Simulation summary

Calculations on orthorhombic La$_4$GePTe$_2$ (Cmmm) with SOGGA (remark: doubtful: it includes the strain energy of another functional's geometry) yield a total-energy difference E − E(ordered P2/m) of 83.89 meV atom⁻¹.